Calculations on electrons in the conduction band of K3As (P6_3/mmc, hexagonal) with HSE06+SOC yield a Seebeck coefficient at 900 K (doping 1e+18 per cm³) of -306 μV/K, a Seebeck coefficient at 900 K (doping 1e+19 per cm³) of -219 μV/K and a Seebeck coefficient at 900 K (doping 1e+20 per cm³) of -84 μV/K. With DFT-HSE06, we obtain for Ca3MnCl8 (R-3m, rhombohedral) a sizes of the largest moments within atomic spheres (Mn) of 4.54 μB. With PBE+D3, we obtain for C40 VSi2 (P6_422, hexagonal) a magnetic moment of 0.0 μB per atom. With DFT-r2SCAN, we obtain for Mg4ZnSn (R-3m) a mean Bader charge (Mg) of 1.42 e, a mean Bader charge (Zn) of -2.82 e and a mean Bader charge (Sn) of -2.85 e.